DFT results

formula	symmetry	system	experiment	functional	remark	result
Mg₃BeN₂O	P4/mmm	-	-	r2SCAN	-	ρ 2.924 g/cc; average nearest-neighbor distance 1.829 angstrom; unit cell dimension a 3.076 angstrom; lattice parameter c 7.558 angstrom; mean distance between the Mg site and its first-shell neighbors 2.171 angstrom
LaAl₆	P4/nbm	-	-	r2SCAN	-	ρ 3.47 g/cc
iron thiochromite	C2/m	-	FeCr2S4 (daubréelite, Fd-3m): density 3.866 g/cm³ (X-ray density)	r2SCAN	-	ρ 4.06 g/cc; E_compound − E_competing phases 30 meV/atom; energy of cohesion 4.25 eV per atom
CuAuTe₃	C2/c	-	-	r2SCAN	-	ρ 7.46 g/cc; E_compound − E_competing phases 142 meV/atom; energy of cohesion 2.77 eV per atom; DOS at EF 0.43 per eV per atom
defect chalcopyrite zinc indium selenide	-	-	density 5.44 g/cm³ (defect chalcopyrite)	r²SCAN+rVV10	-	ρ 5.41 g/cc; E_compound − E_competing phases -19 meV/atom; energy of cohesion 3.28 eV per atom
Zr₅₀B₃₁Al₁₉ glass	-	-	-	r2SCAN	a learned potential made the glass	mass density 5.44 g/cc
ScHfV₂P₂	I4mm	-	-	r2SCAN	-	ρ 7.103 g/cc; average nearest-neighbor distance 2.562 angstrom; unit cell dimension a 3.622 angstrom; lattice parameter c 13.80 angstrom; average distance from the Hf site to its 13 nearest neighbors 2.962 angstrom
Mn2Pb3Se3Te2	R-3m	-	-	r2SCAN	-	ρ 7.380 g/cc; average nearest-neighbor distance 2.986 angstrom; unit cell dimension a 4.234 angstrom; lattice parameter c 53.21 angstrom; average distance from the Mn site to its 6 nearest neighbors 2.834 angstrom
Cu₀.₇Co₀.₂Ca₀.₁ glass	-	-	-	r2SCAN	a learned potential made the glass	mass density 7.396 g/cc; formation energy per atom 0.105 eV per atom
Ba₄ZrTi₃O₁₂	I4mm	-	-	r2SCAN	-	ρ 6.06 g/cc; E_compound − E_competing phases 7 meV/atom; energy of cohesion 6.55 eV per atom
Ge₂NbO₆	C2/m	-	-	r2SCAN	-	ρ 6.10 g/cc; E_compound − E_competing phases 46 meV/atom; energy of cohesion 5.61 eV per atom
Ni2ScRuO6	R3	-	-	r²SCAN+U	-	ρ 5.67 g/cc; E_compound − E_competing phases 24 meV/atom
amorphous Te₄₂Se₃₉Sb₁₉	-	-	-	r²SCAN+rVV10	a learned potential made the glass	mass density 5.379 g/cc; elastic modulus 18.877 GPa; ⟨CN⟩ 2.370; bond length (mean) 2.699 angstrom; formation energy per atom -0.013 eV per atom
ErFe₃N₄	Amm2	-	-	r2SCAN	-	ρ 6.79 g/cc; E_compound − E_competing phases 82 meV/atom; DOS at EF 0.06 per eV per atom
AlZr₃N₅	C2/m	-	-	r²SCAN+rVV10	-	ρ 5.39 g/cc; E_compound − E_competing phases 46 meV/atom; energy of cohesion 6.86 eV per atom
Cu₂Au₂Si	Fmm2	-	-	r2SCAN	-	ρ 11.8 g/cc
amorphous Hf76Ta24 oxide	-	-	-	r²SCAN+rVV10	a learned potential made the glass	mass density 9.107 g/cc; elastic modulus 146.824 GPa; average cation coordination 6.360; bond length (mean) 2.085 angstrom; formation energy per atom -3.543 eV per atom
In2Se5	Cc	-	-	r²SCAN+rVV10	-	ρ 5.35 g/cc; E_compound − E_competing phases 19 meV/atom; energy of cohesion 3.15 eV per atom
Li₄TeO₅	I4/m	-	-	r2SCAN	-	ρ 4.27 g/cc; E_compound − E_competing phases 21 meV/atom; energy of cohesion 4.16 eV per atom
silicon diphosphate	P6₃/m	NSP calculation	SiP2O7 (AIII, monoclinic, P21/c): density 3.046 g/cm³ (single crystal, X-ray density, X-ray diffraction)	r2SCAN	-	ρ 2.92 g/cc; energy of cohesion 5.61 eV per atom
SrAgAu₂Ge	Imm2	-	-	r2SCAN	-	ρ 9.89 g/cc
ZrPt₃Ge₂Si₂	Pm	-	-	r2SCAN	-	ρ 10.82 g/cc; average nearest-neighbor distance 2.437 angstrom; unit cell dimension a 4.812 angstrom; unit cell dimension b 3.853 angstrom; lattice parameter c 7.277 angstrom; lattice angle β of the conventional cell 93.20 degrees
amorphous As49Te30Se21	-	-	-	r²SCAN+rVV10	a learned potential made the glass	mass density 4.96 g/cc
amorphous Ta82Zr18 oxide	-	-	-	r²SCAN+rVV10	a learned potential made the glass	mass density 7.28 g/cc
germanium	P4₃2₁2	-	density 5880 kg/m³ (γ, tP12, metastable, decompressed from high pressure); Ge (Fd-3m): cohesive energy 3.87 eV per atom (0 K)	r2SCAN	-	ρ 5.77 g/cc; E_compound − E_competing phases 177 meV/atom; energy of cohesion 3.70 eV per atom
amorphous Si₀.₂₉B₀.₂₈Al₀.₂₇Zr₀.₁₆OxNy (N/(N+O) = 0.19)	-	-	-	r²SCAN+rVV10	a learned potential made the glass	mass density 3.005 g/cc; elastic modulus 91.837 GPa; average cation coordination 4.038; bond length (mean) 1.755 angstrom; formation energy per atom -2.605 eV per atom
Ni₆SbTe₂	I4mm	-	-	r²SCAN+rVV10	-	ρ 9.01 g/cc; E_compound − E_competing phases 24 meV/atom; energy of cohesion 4.29 eV per atom; DOS at EF 0.63 per eV per atom
AgZnSeH	R-3m	-	-	HSE06	-	ρ 6.081 g/cc; average nearest-neighbor distance 2.106 angstrom; unit cell dimension a 3.860 angstrom; lattice parameter c 32.16 angstrom; average distance from the Ag site to its 6 nearest neighbors 2.636 angstrom
Sc2GeO5	C2/c	-	-	r²SCAN+rVV10	-	ρ 4.08 g/cc; E_compound − E_competing phases 57 meV/atom; energy of cohesion 6.47 eV per atom
CaRuSiSe₅	P2₁2₁2₁	-	-	r2SCAN	-	ρ 5.12 g/cc; E_compound − E_competing phases 212 meV/atom; energy of cohesion 3.97 eV per atom; DOS at EF 0.17 per eV per atom
CsVMo₂O₈	P-3m1	-	-	r²SCAN+U	-	ρ 3.68 g/cc
CaAl₂Se₄	Cccm	-	-	r2SCAN	-	ρ 3.83 g/cc; E_compound − E_competing phases 6 meV/atom; energy of cohesion 4.17 eV per atom